Computed values

| formula | case | method | remark | result |
|---|---|---|---|---|
| ZrO2 | H migration by the interstitial mechanism, tetragonal, charge +1 | CCSD(T) embedded in RPA+ | this method missed its lab check | barrier to long-range migration in 3D 0.36 eV |
| zinc-blende gallium phosphide | interstitial Al (Al_i) diffusion, charge state +3 | r2SCAN | - | barrier to long-range migration in 3D 1.18 eV |
| zircon-type hafnium silicate | interstitial Ti (Ti_i) diffusion, charge state +4 | r2SCAN | r2SCAN's barrier changed by +0.55 eV from the smaller supercell to the larger, so it may not be converged in the cell's size; this method missed its lab check | migration barrier along [0 0 1] 1.17 eV |